Computed values

Task: estimate the r2SCAN result for PdCuZn2 in Pmmn, orthorhombic.
Answer: V_zz(Pd) 0.91 ×10²¹ V/m², η_Q(Pd) 0.86, absolute value of the nuclear quadrupole coupling constant of palladium 14.5 MHz, max. NQR freq. (Pd) 3.92 MHz, V_zz(Cu) -1.56 ×10²¹ V/m² and η_Q(Cu) 0.87

Q: What does r2SCAN+U+rVV10 give for Tl2SrMnCl6 in R-3, rhombohedral?
A: The V_zz(Tl) is 4.75 ×10²¹ V/m², the η_Q(Tl) is 0.00, the V_zz(Sr) is 3.41 ×10²¹ V/m², the η_Q(Sr) is 0.00, the absolute value of the nuclear quadrupole coupling constant of strontium is 25.2 MHz and the max. NQR freq. (Sr) is 4.19 MHz.

Q: What does r2SCAN give for Mg2Rh2Al in P4/mbm, tetragonal?
A: The V_zz(Al) is 5.64 ×10²¹ V/m², the η_Q(Al) is 0.00, the absolute value of the nuclear quadrupole coupling constant of aluminum is 20.0 MHz and the max. NQR freq. (Al) is 6.00 MHz.

Q: What does r2SCAN give for LaRhGa4Ge2 in P4/mmm, tetragonal?
A: The V_zz(Ga) is 9.42 ×10²¹ V/m², the η_Q(Ga) is 0.56, the absolute value of the nuclear quadrupole coupling constant of gallium is 38.9 MHz, the max. NQR freq. (Ga) is 20.5 MHz, the V_zz(Ge) is 0.75 ×10²¹ V/m² and the η_Q(Ge) is 0.00.

Task: estimate the r2SCAN result for LiTiVSe4 in Cm, monoclinic.
Answer: V_zz(Li) 0.02 ×10²¹ V/m², V_zz(Ti) -1.85 ×10²¹ V/m², η_Q(Ti) 0.04, absolute value of the nuclear quadrupole coupling constant of titanium 11.1 MHz, max. NQR freq. (Ti) 2.37 MHz and V_zz(V) -5.97 ×10²¹ V/m²

Q: What does r2SCAN+rVV10 give for C7H10NO5P in P-1, triclinic?
A: The V_zz(P) is 3.93 ×10²¹ V/m², the η_Q(P) is 0.21, the V_zz(N) is 3.17 ×10²¹ V/m², the η_Q(N) is 0.24, the absolute value of the nuclear quadrupole coupling constant of nitrogen is 1.57 MHz and the max. NQR freq. (N) is 1.27 MHz.

Q: What does r2SCAN give for SrPd2Zn9 in I41/amd?
A: The V_zz(Pd) is 3.90 ×10²¹ V/m², the η_Q(Pd) is 0.89, the absolute value of the nuclear quadrupole coupling constant of palladium is 62.3 MHz and the max. NQR freq. (Pd) is 16.8 MHz.

Task: estimate the r2SCAN+rVV10 result for Tl4SnSe4 in P21/c.
Answer: V_zz(Sn) -1.36 ×10²¹ V/m² and η_Q(Sn) 0.83

Q: What does r2SCAN give for Ba4PdGa4 in P42/nmc?
A: The V_zz(Ba) is 5.07 ×10²¹ V/m², the η_Q(Ba) is 0.73, the absolute value of the nuclear quadrupole coupling constant of barium is 28.9 MHz, the max. NQR freq. (Ba) is 15.7 MHz, the V_zz(Ga) is -2.90 ×10²¹ V/m² and the η_Q(Ga) is 0.28.

Q: What does r2SCAN give for BaAu6Zn12 in R-3m, rhombohedral?
A: The V_zz(Ba) is 1.94 ×10²¹ V/m², the η_Q(Ba) is 0.00, the absolute value of the nuclear quadrupole coupling constant of barium is 11.1 MHz and the max. NQR freq. (Ba) is 5.53 MHz.

Task: estimate the r2SCAN result for La5Si2 in C2/c, monoclinic.
Answer: V_zz(Si) 1.80 ×10²¹ V/m² and η_Q(Si) 0.42

Task: estimate the r2SCAN+rVV10 result for RbAcGeSe4 in P2_1/m, monoclinic.
Answer: V_zz(Ge) -2.47 ×10²¹ V/m², η_Q(Ge) 0.93, absolute value of the nuclear quadrupole coupling constant of germanium 11.7 MHz and max. NQR freq. (Ge) 1.81 MHz

Q: What does r2SCAN give for NbGeSb in P4/nmm?
A: The V_zz(Nb) is -7.02 ×10²¹ V/m², the η_Q(Nb) is 0.00, the absolute value of the nuclear quadrupole coupling constant of niobium is 54.4 MHz, the max. NQR freq. (Nb) is 9.06 MHz, the V_zz(Ge) is -13.7 ×10²¹ V/m² and the η_Q(Ge) is 0.00.

Task: estimate the r2SCAN result for Sr8In2Al in Immm.
Answer: V_zz(In) -5.71 ×10²¹ V/m², η_Q(In) 0.08, absolute value of the nuclear quadrupole coupling constant of indium 107 MHz, max. NQR freq. (In) 17.8 MHz, V_zz(Al) -1.07 ×10²¹ V/m² and η_Q(Al) 0.44

Task: estimate the r2SCAN+U+rVV10 result for MnMo2F12 in P-1, triclinic.
Answer: V_zz(Mn) -1.25 ×10²¹ V/m², η_Q(Mn) 0.25, absolute value of the nuclear quadrupole coupling constant of manganese 9.94 MHz, max. NQR freq. (Mn) 2.94 MHz, V_zz(Mo) 13.1 ×10²¹ V/m² and η_Q(Mo) 0.36

Task: estimate the r2SCAN+rVV10 result for TiMoBi in Cmcm, orthorhombic.
Answer: V_zz(Ti) 1.23 ×10²¹ V/m², η_Q(Ti) 0.13, absolute value of the nuclear quadrupole coupling constant of titanium 7.36 MHz, max. NQR freq. (Ti) 1.57 MHz, V_zz(Mo) 4.51 ×10²¹ V/m² and η_Q(Mo) 0.03